First-principles data

Compound	Symmetry	Functional	Result
tetragonal AcBe$_{2}$CPt$_{2}$	I4/mmm	GGA-PBEsol	calculated density 11.90 g cm⁻³; N(E$_{F}$) 0.36 per eV per atom
ZrAu2	I4/mmm	r²SCAN	calculated density 14.31 g cm⁻³; energy relative to competing phases -36 meV per atom; cohesion energy 4.82 eV per atom; N(E$_{F}$) 0.34 per eV per atom
hexagonal AuSbYb	P6$_{3}$mc	r²SCAN	calculated density 11.30 g cm⁻³; cohesion energy 3.57 eV per atom; N(E$_{F}$) 0.15 per eV per atom
tetragonal BaCrO$_{3}$	P4/mbm	r2SCAN+U	calculated density 6.51 g cm⁻³